When CsRbTeF6 (P3) is calculated with OFR2, the unit-cell volume is 163.9 Å³ and the number of atoms in the cell is 9.

We ran r2SCAN+rVV10 on rhombohedral Li3InTe2I2 (R-3m, #166) and found that its unit-cell volume (hexagonal axes) is 641.0 Å³ and its number of formula units Z is 3.

When L12 Pt3Cd is calculated with rSCAN, the unit-cell volume is 64.35 Å³ and the number of formula units Z is 1.

We ran DFT (r2SCAN) on tetragonal CoZn (P4/mmm, #123) and found that its unit-cell volume (2 atoms) is 24.10 Å³ and its volume per atom is 12.05 Å³.

When CaRhZn (Pnma) is calculated with SevenNet-0 (machine-learned potential), the unit-cell volume (Z = 4) is 236.3 Å³.

We ran SevenNet-0 (machine-learned potential) on monoclinic CuAgSi4Sb6 (Cm, #8) and found that its unit-cell volume (24 atoms) is 671.4 Å³.

When CuPtF6 (R-3) is calculated with DFT (PBEsol), the unit-cell volume (hexagonal axes) is 294.6 Å³ and the number of atoms in the cell is 24.

When orthorhombic ScGaN2 (Imma, #74) is calculated with MACE-MPA-0 (machine-learned potential), the unit-cell volume is 342.4 Å³ and the number of formula units Z is 8.

We ran DFT (PBEsol) on tetragonal TcRuAl2 (P4/nmm, #129) and found that its unit-cell volume (8 atoms) is 108.9 Å³.

We ran DFT (r2SCAN) on tetragonal diruthenium trisilicide and found that its unit-cell volume (Z = 4) is 274.6 Å³ and its volume per atom is 13.73 Å³.

We ran hybrid DFT (HSE06) on monoclinic Zn2Ta2O7 (C2/m, #12) and found that its unit-cell volume is 298.8 Å³ and its number of formula units Z is 2.

When hexagonal Zr6RuSi2 (P-62m, #189) is calculated with DFT (PBEsol), the unit-cell volume (9 atoms) is 171.9 Å³.

We ran DFT (LDA) on alpha-quartz silicon(IV) oxide and found that its unit-cell volume (Z = 3) is 110.0 Å³.

We ran DFT (r2SCAN) on cubic LuNi4Au (F-43m, #216) and found that its unit-cell volume (Z = 4) is 322.1 Å³ and its volume per atom is 13.42 Å³.

When orthorhombic copper germanium telluride (Imm2, #44) is calculated with WC, the unit-cell volume is 320.6 Å³ and the number of atoms in the cell is 12.

We ran WC on SnPb2S3 (Immm) and found that its unit-cell volume (12 atoms) is 299.2 Å³.

We ran DFT (r2SCAN) on monoclinic Hf4Fe2Al5 (P2/m, #10) and found that its unit-cell volume (Z = 1) is 192.8 Å³.

We ran DFT (PBE) on CdHg3Se4 (P-43m) and found that its unit-cell volume (8 atoms) is 246.7 Å³.

We ran DFT (PBEsol) on orthorhombic MgIn2AlSn2 (Ibam, #72) and found that its unit-cell volume is 590.0 Å³ and its number of formula units Z is 4.

When hexagonal yttrium sesquioxide (P-3m1, #164) is calculated with DFT (PBEsol), the unit-cell volume is 66.26 Å³ and the number of atoms in the cell is 5.

We ran DFT (PBE) on Si2GeC (P-4m2) and found that its unit-cell volume is 61.56 Å³, its number of atoms in the cell is 4 and its volume per atom is 15.39 Å³.

We ran HSEsol on RuTeSe (P213) and found that its unit-cell volume is 229.3 Å³ and its number of atoms in the cell is 12.

We ran PBE+U+D4 on monoclinic Tl2AuCuO2 (C2/m, #12) (remark: doubtful: it relaxed to a cell whose proportions differ from the given one's by over 8%) and found that its unit-cell volume is 257.0 Å³ and its number of formula units Z is 2.

When trigonal KYSe2 (P-3m1, #164) is calculated with BLYP, the unit-cell volume is 125.0 Å³ and the number of atoms in the cell is 4.